DFT results

[Boltzmann equation in r2SCAN] anti-bixbyite Mg3N2: share of the lattice thermal conductivity that is tunnelling between modes at 300 K by the Boltzmann equation in r2SCAN = 7.22 %, ratio of the best direction's lattice thermal conductivity to the worst's at 300 K by the Boltzmann equation in r2SCAN = 1.00, lattice thermal conductivity in its worst direction at 300 K by the Boltzmann equation in r2SCAN = 14.47 W/(m K), mean width of the phonons, as a share of their frequency, at 300 K by the Boltzmann equation in r2SCAN = 1.07 %, mean lattice thermal conductivity at 300 K by the Boltzmann equation in r2SCAN = 14.47 W/(m K), mean lattice thermal conductivity in r2SCAN at 300 K in grains of 20 nm = 4.74 W/(m K)
[Boltzmann equation in r2SCAN+rVV10] beta-Ga2Se3: share of the lattice thermal conductivity that is tunnelling between modes at 300 K by the Boltzmann equation in r2SCAN = 1.65 %, ratio of the best direction's lattice thermal conductivity to the worst's at 300 K by the Boltzmann equation in r2SCAN = 1.48, lattice thermal conductivity in its worst direction at 300 K by the Boltzmann equation in r2SCAN = 4.29 W/(m K), mean width of the phonons, as a share of their frequency, at 300 K by the Boltzmann equation in r2SCAN = 0.94 %, mean lattice thermal conductivity at 300 K by the Boltzmann equation in r2SCAN = 5.23 W/(m K), mean lattice thermal conductivity in r2SCAN with dispersion forces at 300 K in grains of 20 nm = 1.604 W/(m K); vs experiment: Ga2Se3 (defect zinc blende, F-43m): thermal conductivity 0.51 W/(m K) (lattice part)
[Boltzmann equation in r2SCAN] Ta5Nb3O12 [P1]: share of the lattice thermal conductivity that is tunnelling between modes at 300 K by the Boltzmann equation in r2SCAN = 1.13 %, ratio of the best direction's lattice thermal conductivity to the worst's at 300 K by the Boltzmann equation in r2SCAN = 1.11, lattice thermal conductivity in its worst direction at 300 K by the Boltzmann equation in r2SCAN = 12.77 W/(m K), mean width of the phonons, as a share of their frequency, at 300 K by the Boltzmann equation in r2SCAN = 0.77 %, mean lattice thermal conductivity at 300 K by the Boltzmann equation in r2SCAN = 13.37 W/(m K), mean lattice thermal conductivity in r2SCAN at 300 K in grains of 50 nm = 4.1 W/(m K)
[Boltzmann equation in r2SCAN] MgZn3Se4 [I-42m, #121]: share of the lattice thermal conductivity that is tunnelling between modes at 300 K by the Boltzmann equation in r2SCAN = 1.00 %, ratio of the best direction's lattice thermal conductivity to the worst's at 300 K by the Boltzmann equation in r2SCAN = 1.00, lattice thermal conductivity in its worst direction at 300 K by the Boltzmann equation in r2SCAN = 12.88 W/(m K), mean width of the phonons, as a share of their frequency, at 300 K by the Boltzmann equation in r2SCAN = 0.90 %, mean lattice thermal conductivity at 300 K by the Boltzmann equation in r2SCAN = 12.92 W/(m K)